Simulation summary

With r2SCAN, we obtain for TiHfGe2Sb2 [P4mm, no. 99] a shortest Ge–Ge bond length of 2.65 Å, a nearest-neighbour bond length d(Ti–Ge) of 2.76 Å, a nearest-neighbour bond length d(Hf–Ge) of 2.85 Å, a nearest-neighbour bond length d(Ti–Sb) of 2.87 Å and a nearest-neighbour bond length d(Hf–Sb) of 2.93 Å.

Calculations on AlZn2Ti3 [P4/mmm, no. 123] with r2SCAN yield a nearest-neighbour bond length d(Ti–Zn) of 2.78 Å and a shortest Al–Al bond length of 2.80 Å.